DFT results

PBEsol predicts that orthorhombic C2 Nb1 W1 (space group Pmm2) has a unit cell volume of 129.2 Å³ and a number of formula units Z of 3.

r2SCAN+rVV10 gives orthorhombic Ag1 As1 Na2 (space group Cmcm) a conventional cell volume of 356.5 Å³ and a number of formula units Z of 4.

PBEsol gives orthorhombic Br1 H1 Tl1 (space group Immm) (remark: doubtful) a unit cell volume (Z = 4) of 369.9 Å³.

PBE predicts that rhombohedral Mg3 O5 Zn2 (space group R-3m) has a unit-cell volume (hexagonal axes) of 295.0 Å³ and a number of atoms in the cell of 30.

PET-OMAD-S (machine-learned potential) gives orthorhombic O4 Ru1 W1 (space group Cmmm) a unit cell volume of 129.1 Å³ and a number of atoms in the cell of 12.

PBEsol gives tetragonal Cl6 In1 Li1 Tl2 (space group P4/mmm) a cell volume (10 atoms) of 256.3 Å³.

PET-OMat-S (machine-learned potential) predicts that tetragonal Fe2 Ga1 Ni1 (space group I4/mmm) has a unit cell volume of 95.08 Å³ and a number of formula units Z of 2.

HSE06 predicts that tetragonal Ag4 Sc5 Zn1 (space group P4/mmm) has a conventional cell volume (10 atoms) of 199.5 Å³.

r²SCAN gives Y4AlS3 (space group I4/mmm) a unit cell volume of 363.7 Å³ and a number of atoms in the cell of 16.

PBEsol predicts that orthorhombic Ba1 O4 Sn1 Sr1 (space group Cmcm) has a conventional cell volume of 434.9 Å³ and a number of formula units Z of 4.

PBE gives triclinic Se2 Te1 (space group P1) (remark: doubtful: it relaxed to a cell whose proportions differ from the given one's by over 8%) a conventional cell volume of 89.94 Å³ and a number of formula units Z of 1.

HSE06+D3 gives monoclinic Ag2 Hg1 Se2 Sn1 Te2 (space group C2) a unit cell volume (16 atoms) of 468.5 Å³.